{"compound": "monoclinic Cs2OsO2F4", "space_group": "C2/m", "system": "[001] axis strained uniaxially by -1.2%", "method": "r2SCAN meta-GGA", "minimum optical phonon frequency ω_min at the Γ point (imaginary modes negative) [cm-1]": 58.20, "average electronic part of the relative permittivity": 2.627, "directionally averaged long-wavelength refractive index": 1.621}